Computed values

* CaO2 (calcium dioxide) (space group Pna2_1, #33): OFR2 volume of the unit cell (Z = 4) 147.2 Å³, volume per atom 12.27 Å³